Formula, Space group, System, Method, Result
tetragonal MgRuSn, #107, -, r2SCAN, shear modulus 79.4 GPa; Young's modulus 194 GPa; Poisson ratio 0.22; density 7.90 g/cm³; hydrostatic bulk modulus 114 GPa; universal anisotropy index 0.69
MnCmO4, I41/amd, -, r2SCAN+U, hole mass (in the ab plane) 8.4 m_e; hole mass (along c) 1.7 m_e
monoclinic VP2O7, #15, at 600 K, r2SCAN+U, cubic forces at classical thermal displacements percent of harmonic 18; four phonon percent of heat carrying phonons scattering 17; tunnelling percent of conductivity 14
tetragonal magnesium sulfide, #136, -1% biaxial strain in the (110) plane, HLE16, computed band gap 5.10 eV
tetragonal Mg5NiPd2In2, #127, -, r2SCAN, mean Bader basin volume (Mg) 6.7 Å³; mean Bader basin volume (Ni) 33.9 Å³; mean Bader basin volume (Pd) 30.5 Å³; mean Bader basin volume (In) 29.5 Å³
hexagonal Sr3CoN3, #176, -, r2SCAN, vibrational free energy (50 K) 48 meV/atom; vibrational free energy (100 K) 46 meV/atom; vibrational free energy (200 K) 32 meV/atom; vibrational free energy (298 K) 8 meV/atom; vibrational free energy (600 K) -102 meV/atom; vibrational free energy (1000 K) -306 meV/atom
rhombohedral CdGa4As4Se, #160, "Si on the Ga site, site 3a at 0 0 0.4, in the growth that favours it most", r2SCAN with HSE06 band edges, formation energy with Fermi level at valence band top (charge +1) -0.55 eV; formation energy with Fermi level at valence band top (charge 0) 0.56 eV
cubic Co3Al2Si3O12, #230, -, r2SCAN+U, "electrons per atom (filled shells, Co 3d) 7.2; band centre from the valence band top (filled shells, Co 3d) -2.82 eV; electrons per atom (filled shells, Al 3p) 0.7; band centre from the valence band top (filled shells, Al 3p) -5.54 eV; electrons per atom (filled shells, Si 3p) 0.9; band centre from the valence band top (filled shells, Si 3p) -5.36 eV"